Calculated properties

PBEsol predicts that tetragonal lutetium titanium silicide LuTiSi (P4/nmm) has a net magnetic moment of 0.00 μB/formula unit.